Simulation summary

Crystal	Space group	Case	Method	Calculated band gap [eV]
Pd10CdGaAs2	Pmmm	-1% biaxial strain in the (100) plane	r2SCAN	0.00